Computed values

orthorhombic YCo₂B₆ (space group Immm); PBEsol+DMFT at 600 K with a fixed double counting, paramagnetic; paramagnetic DMFT band gap 0.0 eV; DMFT mass enhancement 1/Z 1.20; γ per formula unit (DMFT) 7.2 mJ/(mol K²); maximum DMFT instantaneous local moment √⟨m_z²⟩ 1.42 Bohr magnetons; maximum single-axis long-lived local moment of the paramagnetic phase from DMFT 0.11 Bohr magnetons
tetragonal CoAl₅ (space group I4/mcm); PBEsol+DMFT at 600 K with a fixed double counting, paramagnetic; paramagnetic DMFT band gap 0.0 eV; DMFT mass enhancement 1/Z 1.07; γ per formula unit (DMFT) 4.4 mJ/(mol K²); maximum DMFT instantaneous local moment √⟨m_z²⟩ 1.32 Bohr magnetons; maximum single-axis long-lived local moment of the paramagnetic phase from DMFT 0.05 Bohr magnetons
cubic Ti₃Co₈ZnSi₄ (space group Pm3̄m), double counting: fixed, bands: pbesol, kelvin: 600; PBEsol+DMFT at 600 K with a fixed double counting, paramagnetic; paramagnetic DMFT band gap 0.0 eV; DMFT mass enhancement 1/Z 1.77; γ per formula unit (DMFT) 104.4 mJ/(mol K²); maximum single-axis long-lived local moment of the paramagnetic phase from DMFT 0.41 Bohr magnetons; maximum DMFT instantaneous local moment √⟨m_z²⟩ 1.58 Bohr magnetons
orthorhombic Mn₂ZnN (space group Cmcm), u: 6.8, double counting: fixed, bands: pbesol, kelvin: 600; PBEsol+DMFT at 600 K with U = 6.8 eV and a fixed double counting, paramagnetic; paramagnetic DMFT band gap 0.0 eV; maximum single-axis long-lived local moment of the paramagnetic phase from DMFT 3.00 Bohr magnetons; maximum DMFT instantaneous local moment √⟨m_z²⟩ 3.33 Bohr magnetons
rhombohedral Pd₆VSe₂S₆ (space group R3), double counting: fixed, bands: pbesol, kelvin: 600; PBEsol+DMFT at 600 K with a fixed double counting, paramagnetic; paramagnetic DMFT band gap 0.0 eV; DMFT mass enhancement 1/Z 1.83; γ per formula unit (DMFT) 56.2 mJ/(mol K²); maximum single-axis long-lived local moment of the paramagnetic phase from DMFT 1.20 Bohr magnetons; maximum DMFT instantaneous local moment √⟨m_z²⟩ 1.98 Bohr magnetons
hexagonal ZrTiCr₂Ge₂ (space group P6̄2m), double counting: fixed, bands: r2scan, kelvin: 600; r2SCAN+DMFT at 600 K with a fixed double counting, paramagnetic; paramagnetic DMFT band gap 0.0 eV; maximum single-axis long-lived local moment of the paramagnetic phase from DMFT 1.55 Bohr magnetons; maximum DMFT instantaneous local moment √⟨m_z²⟩ 2.51 Bohr magnetons
tetragonal CaCoC (space group P4₂/mmc), double counting: fixed, bands: pbesol, kelvin: 600; PBEsol+DMFT at 600 K with a fixed double counting, paramagnetic; paramagnetic DMFT band gap 0.0 eV; maximum single-axis long-lived local moment of the paramagnetic phase from DMFT 1.10 Bohr magnetons; maximum DMFT instantaneous local moment √⟨m_z²⟩ 1.59 Bohr magnetons
Ca2Fe3IrGe4 (space group P1), double counting: fixed, bands: r2scan, kelvin: 600; r2SCAN+DMFT at 600 K with a fixed double counting, paramagnetic; paramagnetic DMFT band gap 0.0 eV; maximum single-axis long-lived local moment of the paramagnetic phase from DMFT 1.36 Bohr magnetons; maximum DMFT instantaneous local moment √⟨m_z²⟩ 2.13 Bohr magnetons
Cu6FeO8 (space group Fm-3m), double counting: following, kelvin: 600; PBEsol+DMFT at 600 K, paramagnetic; paramagnetic DMFT band gap 0.0 eV; maximum single-axis long-lived local moment of the paramagnetic phase from DMFT 4.80 Bohr magnetons; maximum DMFT instantaneous local moment √⟨m_z²⟩ 4.80 Bohr magnetons
Lu2Ni9Al (space group Cmmm); PBEsol+DMFT at 600 K with a fixed double counting, paramagnetic; paramagnetic DMFT band gap 0.0 eV; DMFT mass enhancement 1/Z 1.50; γ per formula unit (DMFT) 38.6 mJ/(mol K²); maximum DMFT instantaneous local moment √⟨m_z²⟩ 1.04 Bohr magnetons; maximum single-axis long-lived local moment of the paramagnetic phase from DMFT 0.15 Bohr magnetons
monoclinic Mn₂Ni₃Ga (space group C2/m); r2SCAN+DMFT at 600 K with a fixed double counting, paramagnetic; paramagnetic DMFT band gap 0.0 eV; maximum DMFT instantaneous local moment √⟨m_z²⟩ 3.73 Bohr magnetons; maximum single-axis long-lived local moment of the paramagnetic phase from DMFT 3.58 Bohr magnetons
NbFeB2 (space group Pnma); PBEsol+DMFT at 600 K with a fixed double counting, paramagnetic; paramagnetic DMFT band gap 0.0 eV; DMFT mass enhancement 1/Z 2.05; γ per formula unit (DMFT) 20.0 mJ/(mol K²); maximum DMFT instantaneous local moment √⟨m_z²⟩ 1.89 Bohr magnetons; maximum single-axis long-lived local moment of the paramagnetic phase from DMFT 0.79 Bohr magnetons
ZrNi2Al5 (space group I4/mmm); r2SCAN+DMFT at 600 K with a fixed double counting, paramagnetic; paramagnetic DMFT band gap 0.0 eV; DMFT mass enhancement 1/Z 1.10; γ per formula unit (DMFT) 5.4 mJ/(mol K²); maximum DMFT instantaneous local moment √⟨m_z²⟩ 0.89 Bohr magnetons; maximum single-axis long-lived local moment of the paramagnetic phase from DMFT 0.00 Bohr magnetons
Ti6CrFe5N2 (space group Imma); PBEsol+DMFT at 600 K with a fixed double counting, paramagnetic; paramagnetic DMFT band gap 0.0 eV; DMFT mass enhancement 1/Z 1.60; γ per formula unit (DMFT) 55.8 mJ/(mol K²); maximum DMFT instantaneous local moment √⟨m_z²⟩ 2.05 Bohr magnetons; maximum single-axis long-lived local moment of the paramagnetic phase from DMFT 0.90 Bohr magnetons
orthorhombic Fe₅ZnN₂ (space group Cmmm), double counting: fixed, bands: r2scan, kelvin: 600; r2SCAN+DMFT at 600 K with a fixed double counting, paramagnetic; paramagnetic DMFT band gap 0.0 eV; maximum single-axis long-lived local moment of the paramagnetic phase from DMFT 1.56 Bohr magnetons; maximum DMFT instantaneous local moment √⟨m_z²⟩ 2.24 Bohr magnetons
Ti2Si (space group I4/mcm); r2SCAN+DMFT at 600 K with a fixed double counting, paramagnetic; paramagnetic DMFT band gap 0.0 eV; DMFT mass enhancement 1/Z 1.16; γ per formula unit (DMFT) 3.4 mJ/(mol K²); maximum DMFT instantaneous local moment √⟨m_z²⟩ 1.62 Bohr magnetons; maximum single-axis long-lived local moment of the paramagnetic phase from DMFT 0.06 Bohr magnetons